DFT results

## monoclinic PtHg [No. 12], (100) face
DFT-r2SCAN results
surface energy: 0.79 J/m2

## (SF3)(BF4) [Pnma], (302) surface
DFT-r2SCAN results
surface energy: 0.07 J/m2

## orthorhombic Mn₃Co₄Ge₆ [No. 35], (110) face
DFT-r2SCAN results
surface energy: 1.28 J/m2

## L12 NbRu₃, (221) face
DFT-r2SCAN results
surface energy: 2.68 J/m2

## ZrFe4Si2 [P42/mnm], (100) surface, 10.3 Å film
DFT-PBEsol results
surface energy: 2.92 J/m2

## monoclinic LiMo₂SbO₈ [No. 15], (001) face, outermost layer a half-occupied layer of LiO₂, subsurface O
DFT-r2SCAN results
surface energy: 0.51 J/m2

## orthorhombic Pb₂PtO₄ [No. 55], (110) face
r2SCAN+rVV10 results
surface energy: 0.54 J/m2

## silver subfluoride (Ag₂F) [No. 164], (101̄0) face, outermost layer a half-occupied layer of F, subsurface Ag
DFT-r2SCAN results
surface energy: 0.74 J/m2

## monoclinic InAl₄PAs₄ [No. 8], (010) face, 6.1 Å thick layer
DFT-PBEsol results
surface energy: 0.82 J/m2

## SeO2 [P212121], (011) surface, ending in O over Se, O and O
r2SCAN+rVV10 results
surface energy: 0.27 J/m2

## rhombohedral ZnAl₄As₄Se [No. 160], (0001) face
DFT-r2SCAN results
surface energy: 0.87 J/m2

## tetragonal Zr₅VRu₄ [No. 123], (110) face, 9.1 Å thick layer
MACE-MPA-0 (machine-learned potential) results
surface energy: 1.81 J/m2